Calculated properties

Ti2CuGe (P4/mmm) by HSE12s → lowest optical phonon at the zone centre (negative if imaginary) 132.1 cm⁻¹
Rb2BaTi2O6 (I4/mmm) by r2SCAN → bulk modulus 76 GPa
HfPtO4 (I4_1md) by HSE06 → calculated band gap 2.84 eV
MgGa2VO6 (P1) by r²SCAN+U → mean spins with what they induce (V) 1 μB
(NH4)2InF5 (C2/c) by r²SCAN+rVV10 → hole mass (at 6° from a) 4.5 m_e, hole mass (along b) 6.3 m_e, hole mass (at 6° from the normal to the ab plane) 10 m_e
Kr (P6_3/mmc), at p = 1 GPa by HSE06+BSE → binding energy of the lowest direct exciton 1.467 eV, energy of the lowest bright exciton 7.286 eV, refractive index at 589 nm with excitons 1.577 [measured: Kr (solid, Fm-3m) at ambient pressure: exciton binding energy = 1.5 eV (single crystal, n=1 Frenkel exciton), refractive index = 1.367 (at 589 nm, 67 K)]
(001)-oriented Ce4Tm11S22 surface (C2/m), outermost layer half a plane of S, subsurface S and S and, on the other side, outermost layer half a plane of S, subsurface S and 2 S by r2SCAN → mean surface energy 0.78 J/m², mean tensile surface stress averaged over directions 1.4 N/m
Pd2Ge in contact with Ge (111) by r²SCAN with HSE06 band edges → electron barrier 0.63 eV, hole barrier 0.03 eV